Values from experiment

- Nb (bcc, Im-3m, 2 atoms per cell, 293 K, X-ray diffraction): cell volume (lab-measured) 36 Å³